Crystal  Symmetry  Theory  Result
Ti5MoC6  C2/m, #12  r²SCAN  plasma energy 4.39 eV; square root of the mean-square Fermi velocity 4.84 ×10⁵ m/s; bulk resistivity × electron mean free path 13.1 ×10⁻¹⁶ Ω m²; minimum plasma frequency 3.98 eV; largest intraband plasma frequency 4.62 eV; ρλ product along the best axis 12.0 ×10⁻¹⁶ Ω m²
AlV4S8  F-43m, #216  r²SCAN  plasma energy 1.01 eV; square root of the mean-square Fermi velocity 1.69 ×10⁵ m/s; bulk resistivity × electron mean free path 87.0 ×10⁻¹⁶ Ω m²; charge-current spin polarization P_j -100 %
Y3MgIn2  P4/mmm, #123  r²SCAN  plasma energy 2.77 eV; square root of the mean-square Fermi velocity 3.76 ×10⁵ m/s; bulk resistivity × electron mean free path 26.9 ×10⁻¹⁶ Ω m²; minimum plasma frequency 1.85 eV; largest intraband plasma frequency 3.13 eV; ρλ product along the best axis 21.5 ×10⁻¹⁶ Ω m²
TlNiRu2O8  C2/m, #12  r2SCAN+U  plasma energy 0.86 eV; square root of the mean-square Fermi velocity 1.38 ×10⁵ m/s; bulk resistivity × electron mean free path 100 ×10⁻¹⁶ Ω m²; minimum plasma frequency 0.56 eV; largest intraband plasma frequency 0.97 eV; ρλ product along the best axis 81.0 ×10⁻¹⁶ Ω m²
Sc4Ru2ZnGa  R-3m, #166  r²SCAN  plasma energy 4.30 eV; square root of the mean-square Fermi velocity 4.70 ×10⁵ m/s; bulk resistivity × electron mean free path 13.2 ×10⁻¹⁶ Ω m²; minimum plasma frequency 4.29 eV; largest intraband plasma frequency 4.32 eV; ρλ product along the best axis 13.2 ×10⁻¹⁶ Ω m²
Y2ScIn2  Immm, #71  r²SCAN  plasma energy 2.90 eV; square root of the mean-square Fermi velocity 4.00 ×10⁵ m/s; bulk resistivity × electron mean free path 25.3 ×10⁻¹⁶ Ω m²; minimum plasma frequency 1.91 eV; largest intraband plasma frequency 3.97 eV; ρλ product along the best axis 15.1 ×10⁻¹⁶ Ω m²
LaIrGa2Al4  P4/mmm, #123  r²SCAN  plasma energy 4.64 eV; square root of the mean-square Fermi velocity 7.24 ×10⁵ m/s; bulk resistivity × electron mean free path 17.1 ×10⁻¹⁶ Ω m²; minimum plasma frequency 4.03 eV; largest intraband plasma frequency 4.91 eV; ρλ product along the best axis 15.2 ×10⁻¹⁶ Ω m²
YRu2GeSi  I4mm  r²SCAN  plasma energy 4.50 eV; square root of the mean-square Fermi velocity 5.67 ×10⁵ m/s; bulk resistivity × electron mean free path 14.3 ×10⁻¹⁶ Ω m²; minimum plasma frequency 3.98 eV; largest intraband plasma frequency 5.39 eV; ρλ product along the best axis 10.4 ×10⁻¹⁶ Ω m²
CaPdIn  Pnma, #62  r²SCAN  plasma energy 4.31 eV; square root of the mean-square Fermi velocity 6.05 ×10⁵ m/s; bulk resistivity × electron mean free path 17.0 ×10⁻¹⁶ Ω m²; minimum plasma frequency 3.67 eV; largest intraband plasma frequency 5.15 eV; ρλ product along the best axis 11.7 ×10⁻¹⁶ Ω m²
Ni5Zn  C2/m, #12  r²SCAN  plasma energy 5.73 eV; square root of the mean-square Fermi velocity 3.78 ×10⁵ m/s; bulk resistivity × electron mean free path 7.50 ×10⁻¹⁶ Ω m²; minimum plasma frequency 5.14 eV; largest intraband plasma frequency 6.40 eV; ρλ product along the best axis 5.24 ×10⁻¹⁶ Ω m²
YRh2Pt  R-3m, #166  r²SCAN  plasma energy 3.36 eV; square root of the mean-square Fermi velocity 4.16 ×10⁵ m/s; bulk resistivity × electron mean free path 18.8 ×10⁻¹⁶ Ω m²; minimum plasma frequency 3.22 eV; largest intraband plasma frequency 3.42 eV; ρλ product along the best axis 18.5 ×10⁻¹⁶ Ω m²
RhPtGe2  P21/m, #11  r²SCAN  plasma energy 3.93 eV; square root of the mean-square Fermi velocity 8.32 ×10⁵ m/s; bulk resistivity × electron mean free path 26.9 ×10⁻¹⁶ Ω m²; minimum plasma frequency 2.79 eV; largest intraband plasma frequency 5.36 eV; ρλ product along the best axis 14.7 ×10⁻¹⁶ Ω m²